When Bi$_{2}$Pd$_{8}$As [P4/mmm] is calculated with r²SCAN, the DOS at E$_{F}$ with SOC is 0.56 per eV per atom. When PtIrRhV [Pmmm] is calculated with r²SCAN, the volume is 14 Å³/atom. When NpTb$_{3}$Cs$_{3}$S$_{8}$ [R$\bar{3}$m] is calculated with r²SCAN+rVV10 (remark: 4f levels left out), the energy above hull (E$_{hull}$) is 11 meV/atom, the density is 4.96 g/cm³, the total magnetization excluding 4f moments is 0.00 μB per formula unit and the DFT+SOC formation energy is -2.102 eV/atom. When VTlK$_{2}$Se$_{4}$ [I$\bar{4}$2m] (+2% uniaxial strain along [001], other dimensions held) is calculated with DD-PBE0, the calculated bandgap is 2.5 eV. We ran r²SCAN on Sc$_{5}$SeS$_{5}$ [C2/m] and found that its stiffness matrix element C$_{46}$ is -1.8 GPa. When InNiCo$_{2}$C [P4/mmm] is calculated with r²SCAN, the imaginary dielectric function ε$_{2}$ (interband only) at 0.5 eV is 13, the imaginary dielectric function ε$_{2}$ (interband only) at 0.75 eV is 14, the imaginary dielectric function ε$_{2}$ (interband only) at 1 eV is 27, the imaginary dielectric function ε$_{2}$ (interband only) at 1.25 eV is 29, the imaginary dielectric function ε$_{2}$ (interband only) at 1.5 eV is 26 and the imaginary dielectric function ε$_{2}$ (interband only) at 2 eV is 16. When C$_{14}$H$_{13}$BN$_{6}$ORuS [P$\bar{1}$] is calculated with r²SCAN+rVV10, the mean Bader basin volume V$_{Bader}$ of S is 20.7 Å^3. When Ac$_{2}$SmK$_{3}$S$_{6}$ [C2/m] is calculated with r²SCAN+rVV10, the number of electrons in occupied 3p states per S atom is 4.9 and the mean energy of the filled sulfur 3p states measured from the valence band edge is -0.97 eV. We ran r²SCAN on Pd$_{4}$Mg$_{2}$Sc$_{3}$ [P$\bar{3}$m1] and found that its colour parameter L* is 73, its CIELAB red-green coordinate a* is 5, its CIE 1976 b* coordinate is 5 and its chroma (C*$_{ab}$) is 6. We ran r²SCAN with HSE06 band edges on the point defect Mg$_{Cu}$ in ScCuSrSe$_{3}$ [P2$_{1}$/m] (in the growth that favours it most) and found that its defect formation enthalpy with the Fermi energy at midgap is 0.94 eV. We ran r²SCAN with HSE06 band edges on the point defect Fe$_{Ge}$ in zinc-blende Ge$_{0.5}$Si$_{0.5}$ (remark: further charges may be stable) and found that its zero-phonon transition energy for electron capture by the q = 0 defect is 0.62 eV, its reorganization energy for electron capture by the q = 0 defect is 0.21 eV, its avg. phonon energy (e⁻ capture at q = 0) is 28 meV, its lower-bound estimate of the Huang–Rhys parameter S for electron trapping in charge state 0 is 7.2, its classical electron capture barrier ΔE$_{b}$ (initial charge 0) is 0.21 eV and its luminescence band maximum for radiative capture of an electron by the defect with charge 0 is 0.42 eV. We ran r²SCAN on Sn$_{3}$Sc$_{5}$Se [P6$_{3}$/mcm] (remark: metallic, and in good metals electrons carry most of the heat) and found that its ratio of bulk modulus to shear modulus is 1.40, its v$_{l}$ is 5.33 km s⁻¹, its S-wave velocity V$_{S}$ is 3.22 km s⁻¹, its average sound velocity is 3.56 km s⁻¹, its Debye temperature is 376 K and its minimum phonon thermal conductivity is 0.82 W/m-K. We ran r²SCAN+rVV10 on C$_{15}$H$_{17}$NO$_{3}$ [P2$_{1}$] and found that its number of electrons in occupied 2p states per C atom is 2.8, its mean energy of the filled carbon 2p states measured from the valence band edge is -4.15 eV, its number of electrons in occupied 1s states per H atom is 0.7, its mean energy of the filled hydrogen 1s states measured from the valence band edge is -4.77 eV, its number of electrons in occupied 2p states per O atom is 4.5 and its mean energy of the filled oxygen 2p states measured from the valence band edge is -3.21 eV. When Lu$_{2}$EuO$_{4}$ [Pnma] is calculated with r²SCAN, the average Bader charge of Eu is 1.55 e, the average Bader charge of Lu is 2.14 e and the average Bader charge of O is -1.46 e. We ran HSE on the point defect Al$_{Zn}$ (site 1 of 3) in ordered Hg$_{0.5}$Zn$_{0.5}$Te [P1] (1 in 6) (remark: doubtful: it includes the strain energy of another functional's geometry) and found that its substitution energy E$_{sub}$ is 1.0 eV. When Hg$_{3}$BeS$_{2}$Se$_{2}$ [R3m] is calculated with r²SCAN+rVV10 (remark: doubtful: it includes the strain energy of another functional's geometry), the ΔE$_{f}$ is -0.3 eV/atom. When AlTi$_{2}$B$_{2}$ [P4/mbm] is calculated with r²SCAN, the real part ε$_{1}$ of the complex permittivity for 633 nm light is 7.7 and the dielectric loss factor ε″ at 633 nm wavelength is 23. We ran r²SCAN on PuZnRbF$_{6}$ [Imma] and found that its μ_0M_s is 0.40 T. We ran r²SCAN shifted to the HSE06 gap+SOC on AlPbTlF$_{6}$ [Imma] and found that its long-wavelength refractive index is 1.68, its high-frequency dielectric constant is 2.83, its n(589 nm) is 1.71, its double refraction at long wavelengths is 0.010, its refractive-index anisotropy at 589 nm is 0.012 and its Abbe value is 34. When a V$_{O}$-H$_{i}$ pair in monoclinic ZrO$_{2}$ [P2$_{1}$/c] is calculated with r²SCAN (remark: the atom fills the vacancy), the metastable charge-state transition level (2+/+) referenced to the VBM is 0.46 eV. When AgYSrF$_{6}$ [P$\bar{3}$1c] is calculated with r²SCAN, the calculated E$_{g}$^dir is 3.65 eV. We ran HSE on Cs$_{3}$NaC$_{2}$O$_{6}$ [P$\bar{3}$m1] and found that its calculated bandgap is 5.1 eV. We ran r²SCAN+rVV10 with HSE06 band edges on hexagonal GaN(10$\bar{1}$0) on monoclinic V$_{2}$O$_{5}$(001), fit 2 and found that its valence band step from the substrate to the film is 1.63 eV and its conduction band step from the substrate to the film is 2.00 eV. When AuFeBr$_{5}$ [C2/c] is calculated with r²SCAN+U+rVV10, the magnetic moment is 0.0 μB per atom.